Q: What does PET-OMat-S (machine-learned potential) give for trigonal Ga₅InAs₆ [No. 156]?
A: The volume of the unit cell is 297.5 Å³ and the number of formula units Z is 1.

Task: estimate the r²SCAN result for hexagonal GdPdZn [No. 189].
Answer: volume of the unit cell 178.7 Å³ and number of formula units Z 3

Task: estimate the r²SCAN result for Ba2Nb2O7 [C2/m].
Answer: volume of the unit cell (Z = 2) 449.1 Å³

Task: estimate the r²SCAN result for Y3GaCu4O8 [C2/m].
Answer: volume of the unit cell 456.4 Å³, number of atoms in the cell 32 and volume per atom 14.26 Å³

Q: What does r2SCAN+SOC give for tetragonal Zr₆IrPd [No. 139]?
A: The volume of the unit cell (16 atoms) is 328.1 Å³.

Task: estimate the PBE result for trigonal CoAl₂ [No. 164].
Answer: volume of the unit cell (3 atoms) 40.71 Å³

Task: estimate the r²SCAN result for monoclinic Si₃N₄ [No. 10].
Answer: volume of the unit cell 156.5 Å³, number of formula units Z 2 and volume per atom 11.18 Å³

Q: What does r²SCAN give for YCuSi2 [Cmcm]?
A: The volume of the unit cell is 269.1 Å³ and the number of formula units Z is 4.

Task: estimate the r2SCAN+U result for Rb3NaFe12O20 [F23].
Answer: volume of the unit cell (144 atoms) 2288 Å³ and volume per atom 15.89 Å³

Q: What does HSE06+D3 give for monoclinic C₅H₈Te₃ [No. 15]?
A: The volume of the unit cell (64 atoms) is 1008 Å³.

Task: estimate the r²SCAN result for monoclinic PtPd₂NiGe₄ [No. 6].
Answer: volume of the unit cell (8 atoms) 124.2 Å³

Task: estimate the r²SCAN result for NaCl-type YS.
Answer: volume of the unit cell 168.8 Å³ and number of atoms in the cell 8

Q: What does PBE give for rhombohedral PbTi₂HfO₆ [No. 155]?
A: The volume of the unit cell (hexagonal axes) is 363.0 Å³, the number of atoms in the cell is 30 and the volume per atom is 12.10 Å³.

Q: What does HSE06 give for trigonal MgCd₄Zn₃Te₈ [No. 156]?
A: The volume of the unit cell is 523.4 Å³ and the number of atoms in the cell is 16.

Task: estimate the r2SCAN+rVV10 result for monoclinic Sr₂C₃ [No. 12].
Answer: volume of the unit cell 171.8 Å³ and number of atoms in the cell 10

Task: estimate the PBEsol result for chalcopyrite CuAlTe₂.
Answer: volume of the unit cell 429.3 Å³ and number of formula units Z 4

Q: What does r²SCAN give for monoclinic Si₂As₂O₇ [No. 5]?
A: The volume of the unit cell (22 atoms) is 350.9 Å³.

Task: estimate the r2SCAN+rVV10 result for tetragonal Cs₂TaSeCl₅ [No. 107].
Answer: volume of the unit cell (18 atoms) 547.9 Å³

Q: What does r²SCAN give for orthorhombic MnFe₃B₂ [No. 38]?
A: The volume of the unit cell is 112.9 Å³ and the number of formula units Z is 2.

Task: estimate the PBE result for tetragonal Y₃Ti₃Al₂C₂ [No. 99].
Answer: volume of the unit cell (10 atoms) 187.7 Å³

Q: What does rev-vdW-DF2 give for monoclinic MnBiTe₃ [No. 12]?
A: The volume of the unit cell (20 atoms) is 598.4 Å³.

Task: estimate the r²SCAN result for Sr2YNbO6 [P21/c].
Answer: volume of the unit cell (20 atoms) 281.8 Å³

Task: estimate the r²SCAN result for monoclinic Ca₂PtTiSi₂O₁₀ [No. 7].
Answer: volume of the unit cell 371.5 Å³, number of atoms in the cell 32 and volume per atom 11.61 Å³

Q: What does SevenNet-l3i5 (machine-learned potential) give for rhombohedral ZnSnO₃ [No. 161]?
A: The volume of the unit cell (hexagonal axes) is 352.4 Å³ and the number of atoms in the cell is 30.

Task: estimate the r2SCANh result for chalcopyrite ZnGeP₂.
Answer: volume of the unit cell (Z = 4) 317.6 Å³

Task: estimate the r²SCAN result for monoclinic CuV₄O₁₀ [No. 12].
Answer: volume of the unit cell 360.3 Å³ and number of formula units Z 2

Q: What does r²SCAN give for Ca2AlTaO6 [Fm-3m]?
A: The volume of the unit cell is 451.0 Å³ and the number of formula units Z is 4.

Task: estimate the r2SCAN+rVV10 result for rhombohedral NiSe [No. 166].
Answer: volume of the unit cell (hexagonal axes) 198.5 Å³ and number of formula units Z 6

Q: What does r2SCAN+rVV10 give for rhombohedral CoSc₇Cl₁₂ [No. 148]?
A: The volume of the unit cell (hexagonal axes, 60 atoms) is 1361 Å³.

Q: What does r²SCAN give for tetragonal W₃Mo₅ [No. 115]?
A: The volume of the unit cell (8 atoms) is 126.0 Å³.

Task: estimate the PET-OMat-S (machine-learned potential) result for Fe4SbAs [P4mm].
Answer: volume of the unit cell 87.85 Å³ and number of formula units Z 1

Q: What does r2SCAN+D4 give for hexagonal GaS?
A: The volume of the unit cell (8 atoms) is 173.0 Å³.